compound	symmetry	functional	remark	result
tetragonal scheelite BiVO4	-	DFT-r2SCAN	-	net magnetic moment per f.u. 0.00 Bohr magnetons
Mg2PdPt4Zn3	P4mm, tetragonal	DFT-r2SCAN	-	magnetic moment 0.00 μB per formula unit
MnFeNiH3	Cmmm, orthorhombic	DFT-r2SCAN	-	total magnetic moment 6.4 μB/formula unit
Sc3As2	Pnma	DFT-r2SCAN	the magnetic order is undecided	total spin moment 0.83 μB per formula unit
Sr2Mn2Zn5F18	P-1, triclinic	DFT-r2SCAN	another spin order may be lower	total spin moment 10.0 μB per formula unit
BaIrO3	Pm-3m, cubic	B3LYP	-	total magnetization 0.02 μB per formula unit
ZnMn4S5	I-4m2, tetragonal	r2SCAN+rVV10	-	net moment 0.00 μB/formula unit
KMgAs	P4/nmm, tetragonal	DFT-HSE06	-	magnetic moment 0.00 μB per formula unit
AgHgCdTe3	C2/m, monoclinic	DFT-r2SCAN	-	total spin moment per formula unit 0.00 μB
Sc2O2Te	I4/mmm, tetragonal	DFT-r2SCAN	-	net moment per formula unit 0.00 μB
Sc6VBi2	P-62m, hexagonal	DFT-r2SCAN	-	magnetic moment per formula unit 0.04 μB
MoNbTi2O8	C2/m, monoclinic	r2SCAN+rVV10	another spin order may be lower	total magnetic moment per formula unit 2.99 μB
Hg3GaF6	R-3m, rhombohedral	r2SCAN+rVV10	-	magnetic moment per formula unit 0.00 μB
HfTi	Pm-3m	DFT-PBEsol	-	magnetic moment 0.00 μB per formula unit
Ba3SbI3	Pm-3m, cubic	r2SCAN+rVV10	-	magnetic moment 0.00 μB per formula unit
Ruddlesden–Popper Li2SrTa2O7	I4/mmm, tetragonal	DFT-HSE06	-	net moment per formula unit 0.00 μB